Computed values

Within PBE, cubic Mo₆IrNi (Pm3̄) is found to have a volume of the conventional unit cell of 120.5 Å³ and a number of formula units Z of 1.
Within r2SCAN+rVV10, hexagonal YAl₃C₃ (P6₃/mmc) is found to have a cell volume of 174.4 Å³ and a number of atoms in the cell of 14.
Within MACE-MPA-0 (machine-learned potential), Pb2GaNbO6 (Amm2) is found to have a unit-cell volume of 272.0 Å³ and a number of formula units Z of 2.
monoclinic Mg₄S₂SeTe (Pm) was studied in PBE, where its volume of the unit cell equals 212.0 Å³ and its number of formula units Z equals 1.
Within PBE, hexagonal LiMnF₃ (P6₃22) (remark: not the ground state) is found to have a cell volume of 112.4 Å³ and a number of formula units Z of 2.
Within PBE+D3(BJ), TiBr3 (P-1) is found to have a conventional cell volume of 212.4 Å³, a number of formula units Z of 2 and a volume per atom of 26.55 Å³.
Within r2SCAN+rVV10, monoclinic NiRhBi₆ (C2/m) is found to have a cell volume V of 884.5 Å³ and a number of formula units Z of 4.
tetragonal TiNiSi₂ (P4/mmm) was studied in revPBE, where its volume of the conventional unit cell (4 atoms) equals 52.30 Å³ and its volume per atom equals 13.08 Å³.
monoclinic Al₅Sb₃Te₃ (Cm) was studied in r2SCAN, where its volume of the unit cell equals 676.3 Å³ and its number of atoms in the cell equals 22.
Within MACE-MPA-0 (machine-learned potential), rhombohedral Cd₂SSe (R3m) is found to have a volume of the unit cell (hexagonal axes) of 338.5 Å³ and a number of formula units Z of 3.
Within r2SCAN, cubic Am₄AsP₃ (Pm3̄m) is found to have a cell volume (8 atoms) of 198.0 Å³.
Within r2SCAN, trigonal Ac₂ONF (P3m1) is found to have a unit cell volume (Z = 1) of 95.75 Å³ and a volume per atom of 19.15 Å³.